DFT results

DFT (r2SCAN) run on Au3ScY2 in P4/mmm finished: energy above the ground-state hull = 38 meV/atom, atomisation energy per atom = 4.64 eV/atom, density of states at the Fermi energy = 0.56 per eV per atom, bare electronic specific heat coefficient γ = 7.98 mJ/(mol K²), calculated density = 10.34 g/cm^3, spin-orbit-corrected formation energy per atom = -0.916 eV/atom
DFT (r2SCAN) run on CuRu4Ti5 in P4/mmm finished: energy above the ground-state hull = 29 meV/atom, atomisation energy per atom = 5.92 eV/atom, density of states at the Fermi energy = 0.53 per eV per atom, bare electronic specific heat coefficient γ = 12.4 mJ/(mol K²), calculated density = 8.16 g/cm^3
DFT (r2SCAN) run on Pt3NbCa2Ge4 in P-4m2 finished: energy above the ground-state hull = 57 meV/atom, atomisation energy per atom = 5.07 eV/atom, density of states at the Fermi energy = 0.38 per eV per atom, bare electronic specific heat coefficient γ = 9.0 mJ/(mol K²), calculated density = 9.10 g/cm^3, spin-orbit-corrected formation energy per atom = -0.747 eV/atom
DFT (r2SCAN) run on In4Rh5Ti in P4/mmm finished: energy above the ground-state hull = 12 meV/atom, atomisation energy per atom = 4.75 eV/atom, density of states at the Fermi energy = 0.47 per eV per atom, bare electronic specific heat coefficient γ = 11.1 mJ/(mol K²), calculated density = 10.51 g/cm^3
DFT (r2SCAN) run on InZn2V in P4/mmm finished: energy above the ground-state hull = 80 meV/atom, atomisation energy per atom = 2.53 eV/atom, density of states at the Fermi energy = 0.33 per eV per atom, bare electronic specific heat coefficient γ = 3.16 mJ/(mol K²), calculated density = 7.71 g/cm^3
DFT (r2SCAN) run on PtFeSc2 in P4/mmm finished: energy above the ground-state hull = 141 meV/atom, atomisation energy per atom = 5.24 eV/atom, density of states at the Fermi energy = 0.94 per eV per atom, bare electronic specific heat coefficient γ = 8.84 mJ/(mol K²), calculated density = 8.25 g/cm^3, spin-orbit-corrected formation energy per atom = -0.632 eV/atom
DFT (r2SCAN) run on Al2PtY in Cmcm finished: energy above the ground-state hull = 0.0 meV/atom, atomisation energy per atom = 5.33 eV/atom, density of states at the Fermi energy = 0.33 per eV per atom, bare electronic specific heat coefficient γ = 3.08 mJ/(mol K²), calculated density = 7.38 g/cm^3, spin-orbit-corrected formation energy per atom = -1.075 eV/atom
DFT (r2SCAN) run on Al2Sc2Ge2C in I4/mmm finished: energy above the ground-state hull = 36 meV/atom, atomisation energy per atom = 4.95 eV/atom, density of states at the Fermi energy = 0.10 per eV per atom, bare electronic specific heat coefficient γ = 1.54 mJ/(mol K²), calculated density = 4.43 g/cm^3
r2SCAN+rVV10 run on Sc5AsTe5 in C2/m finished: energy above the ground-state hull = 44 meV/atom, atomisation energy per atom = 4.78 eV/atom, density of states at the Fermi energy = 0.43 per eV per atom, bare electronic specific heat coefficient γ = 11.1 mJ/(mol K²), calculated density = 5.44 g/cm^3, spin-orbit-corrected formation energy per atom = -1.445 eV/atom
DFT (r2SCAN) run on Ti3Mn3Se8 in R-3m finished: energy above the ground-state hull = 54 meV/atom, atomisation energy per atom = 4.26 eV/atom, density of states at the Fermi energy = 0.35 per eV per atom, bare electronic specific heat coefficient γ = 11.5 mJ/(mol K²), calculated density = 4.93 g/cm^3
DFT (r2SCAN) run on ZnPt5Y4 in C2/m finished: energy above the ground-state hull = 7 meV/atom, atomisation energy per atom = 5.86 eV/atom, density of states at the Fermi energy = 0.45 per eV per atom, bare electronic specific heat coefficient γ = 10.7 mJ/(mol K²), calculated density = 11.36 g/cm^3, spin-orbit-corrected formation energy per atom = -1.194 eV/atom
r2SCAN+U run on La3CdFe4O12 in Pm finished: energy above the ground-state hull = 23 meV/atom, density of states at the Fermi energy = 0.12 per eV per atom, bare electronic specific heat coefficient γ = 5.8 mJ/(mol K²), calculated density = 6.63 g/cm^3
DFT (r2SCAN) run on Ag3SiCl2F6 in C2/m finished: energy above the ground-state hull = 0.0 meV/atom, atomisation energy per atom = 3.75 eV/atom, density of states at the Fermi energy = 0.31 per eV per atom, bare electronic specific heat coefficient γ = 8.6 mJ/(mol K²), calculated density = 4.87 g/cm^3
DFT (r2SCAN) run on MoCr8 in I4/mmm finished: energy above the ground-state hull = 59 meV/atom, atomisation energy per atom = 3.67 eV/atom, density of states at the Fermi energy = 0.16 per eV per atom, bare electronic specific heat coefficient γ = 3.51 mJ/(mol K²), calculated density = 7.13 g/cm^3
DFT (r2SCAN) run on IrTeSe2 in P1 finished: energy above the ground-state hull = 92 meV/atom, atomisation energy per atom = 3.84 eV/atom, density of states at the Fermi energy = 0.03 per eV per atom, bare electronic specific heat coefficient γ = 0.28 mJ/(mol K²), calculated density = 8.08 g/cm^3, spin-orbit-corrected formation energy per atom = -0.219 eV/atom
DFT (r2SCAN) run on Zn2CuLa in F-43m finished: energy above the ground-state hull = 150 meV/atom, atomisation energy per atom = 2.87 eV/atom, density of states at the Fermi energy = 0.37 per eV per atom, bare electronic specific heat coefficient γ = 3.44 mJ/(mol K²), calculated density = 7.18 g/cm^3